Computed values

DFT (r2SCAN) predicts that BaBe13 [Fm-3c] has a unit cell volume of 1200 Å³ and a number of atoms in the cell of 112. PET-OMat-S (machine-learned potential) predicts that tetragonal CoFeTiSi [P4_222, tetragonal] has a unit cell volume of 188.9 Å³, a number of atoms in the cell of 16 and a volume per atom of 11.80 Å³. DFT (r2SCAN) gives Cu6AuAl2 [P-1] a unit cell volume (Z = 1) of 114.8 Å³ and a volume per atom of 12.75 Å³. DFT (r2SCAN) gives trigonal AlGe2Si2As [P3m1, trigonal] a cell volume of 262.6 Å³ and a number of atoms in the cell of 12. PBE+D3(BJ) predicts that monoclinic Sb2SeTe2 [Pm, monoclinic] has a unit-cell volume of 297.7 Å³ and a number of formula units Z of 2. DFT (PBEsol) gives orthorhombic-I HfO2 [Pbca, orthorhombic] a cell volume V of 271.4 Å³ and a number of atoms in the cell of 24. SevenNet-l3i5 (machine-learned potential) gives monoclinic TiCsO6I [C2, monoclinic] a unit cell volume (18 atoms) of 324.7 Å³ and a volume per atom of 18.04 Å³. DFT (r2SCAN) predicts that tetragonal VHfGe [P4/nmm, tetragonal] has a conventional cell volume of 98.94 Å³, a number of formula units Z of 2 and a volume per atom of 16.49 Å³. r²SCAN+rVV10 predicts that Ti8Nb [P6/mmm] has a volume of the conventional unit cell (9 atoms) of 154.9 Å³. DFT (r2SCAN) predicts that tetragonal Nb2Sr2O5 [P4/mmm, tetragonal] has a volume of the conventional unit cell of 772.7 Å³ and a number of formula units Z of 6. OFR2 gives tetragonal InPt2Ti2 [P4/mbm, tetragonal] a unit cell volume of 168.3 Å³ and a number of atoms in the cell of 10. OFR2 gives rhombohedral WNb2B6 [R-3m, rhombohedral] a unit-cell volume (hexagonal axes) of 244.0 Å³ and a number of atoms in the cell of 27. MACE-MPA-0 (machine-learned potential) gives rhombohedral CsIBr2 [R-3m, rhombohedral] a volume of the conventional unit cell (hexagonal axes, 12 atoms) of 513.3 Å³ and a volume per atom of 42.77 Å³. hybrid DFT (HSE06) gives rhombohedral Cu3AsSe3S [R3m, rhombohedral] a unit cell volume (hexagonal axes) of 498.2 Å³ and a number of atoms in the cell of 24. DFT (PBE) gives tetragonal VTiSr2O6 [P4/mmm, tetragonal] a conventional cell volume of 119.3 Å³, a number of atoms in the cell of 10 and a volume per atom of 11.93 Å³. r²SCAN+rVV10 predicts that Bi4As3Te [Pm] has a volume of the unit cell of 234.1 Å³ and a number of atoms in the cell of 8. DFT (r2SCAN) gives orthorhombic CuK3Si4 [Ama2, orthorhombic] a conventional cell volume (Z = 4) of 946.2 Å³. PET-MAD-S 1.6 (machine-learned potential) gives tetragonal Ti4CN2 [I-4m2, tetragonal] a volume of the conventional unit cell (Z = 2) of 153.8 Å³. DFT (PBE) predicts that orthorhombic NiRu3Si8 [Pmmm, orthorhombic] has a unit cell volume (12 atoms) of 175.7 Å³ and a volume per atom of 14.65 Å³. PET-OMat-S (machine-learned potential) predicts that InGaAsSb [P3m1] has a volume of the conventional unit cell of 119.4 Å³ and a number of formula units Z of 1. DFT (PBEsol) predicts that Ta2Si [P-3m1] has a volume of the unit cell of 51.49 Å³, a number of formula units Z of 1 and a volume per atom of 17.16 Å³. EAM (force field) predicts that W5Mo3 [P-4m2] has a unit cell volume of 132.7 Å³, a number of formula units Z of 1 and a volume per atom of 16.59 Å³. HISS gives La2PtSn3 [Imm2] a unit cell volume of 334.0 Å³ and a number of atoms in the cell of 12. DFT (PBEsol) gives InGa3P2As2 [Amm2] a unit cell volume of 362.6 Å³ and a number of formula units Z of 2.